r²SCAN+rVV10 with HSE06 band edges run on fcc Al (100) deposited on defect chalcopyrite ZnAl2Se4 (001), fit 2 (remark: this method failed a lab check: a barrier's change between two metals on one substrate) finished: Ec − EF at the interface = 1.48 eV, EF − Ev at the interface = 1.75 eV
DFT (PBEsol) run on orthorhombic V2MoO8 (Cmm2), biaxial ε∥ = -1%, (010) plane finished: electron band mass = 0.90 mₑ
HSE06 hybrid DFT run on ZnCdHgO3 (P1) finished: E_f = -0.9 eV/atom
r2SCAN meta-GGA run on Ga6AlSn (P4/mmm), 119Sn Mössbauer spectrum finished: Sn isomer shift δ (vs. CaSnO3 or SnO2) = 2.63 mm/s, electric quadrupole splitting at the tin nucleus = -1.14 mm/s, EFG tensor eigenvalue Vzz for Sn = 13.7 ×10²¹ V/m², ηQ(Sn) = 0.00
r²SCAN+rVV10 run on rhombohedral La8P3NSe4 (R-3m) finished: E_f = -2.0 eV/atom
r2SCAN meta-GGA run on orthorhombic ZrTaB2 (Amm2) finished: mean interband ε″ (800–2500 nm) = 15
HSE06 hybrid DFT run on tetragonal TiAl8 (I4/mmm) (remark: without LO-TO splitting) finished: highest-frequency Γ mode without LO–TO splitting = 298 1/cm
r²SCAN with HSE06 band edges run on monoclinic SrMgP3O2N5 (P2_1/c), Sr monovacancy (VSr), optimal growth conditions for forming the defect finished: formation energy with the Fermi level at midgap = 1.58 eV